- TlVO<sub>9</sub>S<sub>2</sub> in P2<sub>1</sub>2<sub>1</sub>2<sub>1</sub>, missing oxygen atom, site 4a at 0.05 0.59 0.36, in the growth that favours it most: r²SCAN with HSE06 band edges (remark: further charges may be stable) E<sub>form</sub> (E<sub>F</sub> at midgap) 0.52 eV
- RhSbS<sub>3</sub> in Pnma, missing sulfur atom, site 4c at 0.17 0.25 0.49, in the growth that favours it most: r²SCAN with HSE06 band edges E<sub>form</sub> (E<sub>F</sub> at midgap) 1.64 eV
- Ga<sub>27</sub>As<sub>26</sub>N in P1, silicon dopant on a gallium site, site 1a at 0.26 0.52 0.93, in the growth that favours it most: r²SCAN with HSE06 band edges E<sub>form</sub> (E<sub>F</sub> at midgap) 2.06 eV
- MoO<sub>3</sub> in Pna2<sub>1</sub>, interstitial hydrogen atom, in the growth that favours it most: r²SCAN with HSE06 band edges E<sub>form</sub> (E<sub>F</sub> at midgap) -0.62 eV
- ordered Mg<sub>0.5</sub>Zn<sub>0.5</sub>Se in R3m, native magnesium interstitial, in the growth that favours it most: r²SCAN+rVV10 with HSE06 band edges (remark: further charges may be stable) E<sub>form</sub> (E<sub>F</sub> at midgap) 1.24 eV
- hexagonal La2O3 in P-3m1, interstitial As, in the growth that favours it most: r²SCAN with HSE06 band edges (remark: further charges may be stable) E<sub>form</sub> (E<sub>F</sub> at midgap) 3.80 eV